r2SCAN predicts that triclinic Ba2MgZn5 (space group P1) has an elastic constant (C45) of 0.5 GPa, an elastic constant (C46) of -3.7 GPa and an elastic constant (C56) of -0.7 GPa.
r2SCAN+rVV10 gives monoclinic Ba6P2I3Br (space group C2/m) an elastic constant (C11) of 51.7 GPa, an elastic constant (C12) of 16.2 GPa, an elastic constant (C13) of 24.4 GPa, an elastic constant (C22) of 51.6 GPa, an elastic constant (C23) of 24.2 GPa and an elastic constant (C33) of 41.6 GPa.
r2SCAN predicts that ε-Fe2N (space group P-31m) has an elastic constant (C11) of 284 GPa, an elastic constant (C12) of 114 GPa, an elastic constant (C13) of 114 GPa, an elastic constant (C33) of 286 GPa, an elastic constant (C44) of 94.3 GPa and an elastic constant (C15) of -2.4 GPa.
r2SCAN gives monoclinic La3Pd2Al4 (space group C2/m) an elastic constant (C11) of 122 GPa, an elastic constant (C12) of 56.0 GPa, an elastic constant (C13) of 35.2 GPa, an elastic constant (C22) of 128 GPa, an elastic constant (C23) of 51.8 GPa and an elastic constant (C33) of 117 GPa.
r2SCAN gives CaIrO3-type Al2O3 (space group Cmcm) (remark: elastically unstable) an elastic constant (C11) of 699 GPa, an elastic constant (C12) of 58.7 GPa, an elastic constant (C13) of 128 GPa, an elastic constant (C22) of 511 GPa, an elastic constant (C23) of 98.7 GPa and an elastic constant (C33) of 279 GPa.
r2SCAN+U predicts that SrUO3 (space group Pnma) has an elastic constant (C44) of 33.3 GPa, an elastic constant (C55) of 52.9 GPa and an elastic constant (C66) of 51.6 GPa.
r2SCAN+rVV10 gives orthorhombic Cs2Li2TiSe4 (space group C222) an elastic constant (C44) of 13.4 GPa, an elastic constant (C55) of 11.2 GPa and an elastic constant (C66) of 13.6 GPa.
r2SCAN gives monoclinic Ba3SrMg4F16 (space group Cm) an elastic constant (C44) of 49.1 GPa, an elastic constant (C55) of 31.8 GPa, an elastic constant (C66) of 39.6 GPa, an elastic constant (C15) of -5.4 GPa, an elastic constant (C25) of -15.4 GPa and an elastic constant (C35) of -4.6 GPa.